First-principles data

r2SCAN+rVV10 with HSE06 band edges gives BaO2(001) on AlP(100) a VBO (film relative to the substrate) of -1.76 eV and a CBO (film relative to the substrate) of -0.17 eV.
r2SCAN with HSE06 band edges gives B on Si's site in SiP2O7 (space group P63/m) (remark: further charges may be stable) an acceptor ionization energy (0/-1) of 2.32 eV and a trap depth E_c − E_t (0/-1) of 5.87 eV.
r²SCAN predicts that Pa2Ir6B (space group No. 225) has a DOS at the Fermi level of 0.47 per eV per atom.
r²SCAN gives ScHfRhCu (space group No. 216) a Sc 3d electron count per atom (filled states) of 1.8, a barycentre of the filled part of the Sc 3d band referenced to the Fermi energy of -2.48 eV, a Hf 5d electron count per atom (filled states) of 3.0, a barycentre of the filled part of the Hf 5d band referenced to the Fermi energy of -2.61 eV, a Rh 4d electron count per atom (filled states) of 8.3 and a barycentre of the filled part of the Rh 4d band referenced to the Fermi energy of -3.14 eV.
ωB97X predicts that CuGaSe2 (space group P-4m2) has a computed E_gap of 5.3 eV. In the lab, CuGaSe2 (chalcopyrite, I-42d) shows a band gap of 1.68 eV.
PET-OMat-S (machine-learned potential) gives Au8Ag3 (space group No. 12) a ΔE_f of -0.1 eV/atom.
r2SCAN+rVV10 predicts that Ba2InBi2 (space group Cmc21) has a ħω_p (intraband, unscreened) of 1.87 eV, a smallest principal value of unscreened ħω_p of 1.12 eV, a lowest plasmon energy ħω_pl of 10.00 eV, a total solar absorptance of an opaque surface of 62 %, a visible light transmittance of a 10 nm film of 33 % and a hyperbolic bandwidth of 0.10 eV.
r²SCAN gives Mg2Pd2AgZn5 (space group No. 127) a mean net atomic charge of Mg from Bader analysis of 1.58 e, a mean net atomic charge of Pd from Bader analysis of -1.33 e, a mean net atomic charge of Ag from Bader analysis of -0.34 e and a mean net atomic charge of Zn from Bader analysis of -0.03 e.
r²SCAN predicts that La2Ni4InGa (space group No. 164) has a C_abs/V of a small sphere in water (400–700 nm) of 21 μm²/μm³ and a C_abs/V of a small sphere in water (700–1350 nm) of 6.5 μm²/μm³.
r2SCAN+rVV10 predicts that the (10-10) surface of nitrogen(III) fluoride (NF3) (space group No. 173) has a VBM depth below vacuum of 9.0 eV.
r²SCAN predicts that Ti6PtSb2 (space group P-62m) has a reflection dip wavelength λ_dip of 450 nm and a dip reflectivity R_dip of 49 %.
r²SCAN gives the AlGaN2(000-1)/HfGe interface an interface energy of 0.85 J m-2.
r2SCAN+rVV10 predicts that Ba2Zr6PCl17 (space group No. 87) has a Ba-site V_zz of -5.68 ×10²¹ V/m², an electric field gradient asymmetry η at the barium nucleus of 0.00, a Ba NQCC (absolute value) of 32.4 MHz, a Ba NQR frequency ν_NQR (highest line) of 16.2 MHz, a P-site V_zz of 0.31 ×10²¹ V/m² and an electric field gradient asymmetry η at the phosphorus nucleus of 0.00.
r2SCAN+rVV10 shifted to the HSE06 gap gives C15H15NO4S (space group No. 2) a long-wavelength refractive index of 1.75, an electronic contribution to the dielectric constant of 3.05, a real refractive index (589 nm) of 1.79, a Δn(λ → ∞) of 0.184, a 589 nm birefringence of 0.211 and an Abbe's number of 22.
r²SCAN gives Ti2VSi2 (space group No. 127) a computed E_gap of 0.0 eV.
r²SCAN predicts that PtCuAu2 (space group R3m) has a Pt 5d electron count per atom (filled states) of 9.1, a barycentre of the filled part of the Pt 5d band referenced to the Fermi energy of -3.06 eV, a Cu 3d electron count per atom (filled states) of 9.8, a barycentre of the filled part of the Cu 3d band referenced to the Fermi energy of -2.40 eV, an Au 5d electron count per atom (filled states) of 9.7 and a barycentre of the filled part of the Au 5d band referenced to the Fermi energy of -4.48 eV.
r2SCAN+rVV10 predicts that AgTe2 (space group Pnnm) has a CIE L* of 67, a CIE 1976 a* coordinate of -2, a colour coordinate b* of -2 and a chroma C* of 3.
r²SCAN predicts that Ca2Cu4GeP3 (space group No. 115) has a Ge NQCC (absolute value) of 88.1 MHz and a Ge NQR frequency ν_NQR (highest line) of 14.7 MHz.
r2SCAN+rVV10 gives HfSnBr6 (space group No. 163) a Br-site V_zz of -16.1 ×10²¹ V/m², an electric field gradient asymmetry η at the bromine nucleus of 0.34, a Br NQCC (absolute value) of 120 MHz and a Br NQR frequency ν_NQR (highest line) of 61.1 MHz.
r2SCAN+rVV10 shifted to the HSE06 gap gives La3AlCrSe7 (space group No. 1) a computed optical absorption onset relative to E_g of 0.07 eV, an optical absorption edge at 10 μm⁻¹ (direct transitions only) of 1.88 eV, an α at 589 nm (direct transitions only) of 0.062 per μm and a maximum theoretical PV efficiency for a 0.5-micrometer-thick absorber (direct absorption only) of 16.4 %.
r2SCAN+rVV10 predicts that tetragonal silver indium diselenide has an electron DOS mass m_de of 0.066 m₀, a conduction-band effective DOS at 300 K of 4.2e+17 cm^-3, an energy separation between the two lowest conduction bands of 2.24 eV, an effective mass (holes) of 0.51 m₀, a valence band DOS mass of 0.61 m₀ and a VB effective density of states at 300 K of 1.2e+19 cm^-3.
HSE gives Ag2PbMnBr8 (space group No. 10) a largest sphere-integrated Mn moment magnitude of 4.51 Bohr magnetons, a largest sphere-integrated Ag moment magnitude of 0.23 Bohr magnetons and a largest sphere-integrated Br moment magnitude of 0.21 Bohr magnetons.
r2SCAN+rVV10 predicts that Ba2BiSb2 (space group P4/mbm) has a DOS at the Fermi level of 0.59 per eV per atom.
HSE predicts that the point defect Sn(Ga) in AgGaSiSe4 (space group No. 82) has a trap level E_t − E_v (+1/0) of 1.51 eV, a donor ionization energy (+1/0) of 1.14 eV, an acceptor ionization energy (0/-1) of 1.56 eV and a trap depth E_c − E_t (0/-1) of 1.09 eV.